Calculated properties

Formula & Symmetry & Case & Functional & Remark & Result \\
\hline
B$_5$CN$_4$ & No. 51 & - & r²SCAN & - & incompressibility 372 GPa \\
Cr$_{19}$S$_{30}$ & No. 2 & - & r²SCAN & - & electron occupation of the 3d subshell per chromium atom 4.7; mean energy of the filled chromium 3d states measured from the Fermi level -2.30 eV; electron occupation of the 3p subshell per sulfur atom 4.6; mean energy of the filled sulfur 3p states measured from the Fermi level -3.07 eV \\
ordered ZnSe$_{0.5}$S$_{0.5}$ & No. 129 & (2+2) SL & GGA-PBEsol & - & atomic volume 17.1 A^3/atom \\
CuNpCl6 & C2/m & - & r²SCAN+U+rVV10 & - & hull distance 33 meV/atom; ρ 4.15 g/cm³; E$_{form}$ (SOC) -1.557 eV per atom \\
ordered MgMnS$_{1.5}$Te$_{0.5}$ & No. 8 & uud spin arrangement & LDA+U & - & total magnetic moment per atom 0.42 μB per atom \\
ordered Cu$_5$Al$_{0.5}$In$_{0.5}$ & No. 189 & - & rMS-RPBEl & - & electronic density of states near the Fermi level (within about 0.4 eV) 0.280 states/eV per atom \\
non-crystalline O$_{66.67}$Hf$_{16.67}$Si$_{16.67}$ & - & Mn incorporated on the Si site, averaged over sites & HSE & this method missed its lab check; a learned potential made the glass & vertical defect level above E$_v$, charge state -1 to -2 5.31 eV; -1 → -2 charge transition level below the conduction band bottom, atoms fixed in the relaxed structure of charge state -1 0.63 eV; vertical defect level above E$_v$, charge state -2 to -1 1.66 eV; -2 → -1 charge transition level below the conduction band bottom, atoms fixed in the relaxed structure of charge state -2 4.28 eV \\
La$_6$Ru$_2$Sn & No. 12 & - & r²SCAN & - & spectral reflectance R(λ) at 450 nm 54 %; spectral reflectance R(λ) at 550 nm 54 %; spectral reflectance R(λ) at 633 nm 56 %; spectral reflectance R(λ) at 650 nm 56 % \\